Simulation summary

crystal  symmetry  functional  result
Ba2CoH6  Fm-3m  DFT (r2SCAN)  ρ 4.65 g/cc; energy relative to the most stable decomposition products -27 meV atom⁻¹; cohesive energy (E_coh) 3.08 eV/atom; total DOS at the Fermi energy 0.13 per eV per atom
Ba2In7Ge  #115  DFT (r2SCAN)  ρ 6.45 g/cc; energy relative to the most stable decomposition products 23 meV atom⁻¹; cohesive energy (E_coh) 2.95 eV/atom; total DOS at the Fermi energy 0.26 per eV per atom
Sr2Bi2S5  #164  DFT (r2SCAN)  E_g (r2SCAN, no SOC) 1.43 eV
Y3Mg3Rh2Au  #189  DFT (r2SCAN)  real part of the dielectric function at 633 nm -1.7; imaginary part of the dielectric function at 633 nm 20